First-principles data

At the PBEsol level, PbGeSeTe (space group R3m, no. 160) shows an atomic volume of 27.3 Å^3/atom. According to PBEsol, matlockite-type SrFBr has an atomic volume of 21.3 Å^3/atom. At the r²SCAN level, YZr₄Pb₃Se (space group Cmcm, no. 63) shows an atomic volume of 23.2 Å^3/atom. At the r2SCAN+U level, Cu₂NiAlO₄ (space group P2/m, no. 10) shows an atomic volume of 10.3 Å^3/atom.